C₇H₂Cl₃N (P2₁/c)
functional: r2SCAN+rVV10
carbon 2p occupation number per atom: 2.6
centre of gravity of the occupied C 2p states with respect to the top of the valence band: -4.80 eV
hydrogen 1s occupation number per atom: 0.7
centre of gravity of the occupied H 1s states with respect to the top of the valence band: -5.83 eV
nitrogen 2p occupation number per atom: 3.2
centre of gravity of the occupied N 2p states with respect to the top of the valence band: -4.72 eV

Ni₃Al₅ (C2/m), (001)-plane biaxial strain: +1.5%
functional: EAM (force field)
E_strained − E_unstrained: 3.977 meV/atom
half-trace of the in-plane stress tensor (compression negative): 3.148 GPa